We ran rev-vdW-DF2 on NbWTa2Se8 (P-6m2, hexagonal) and found that its energy of formation is -0.75 eV per atom.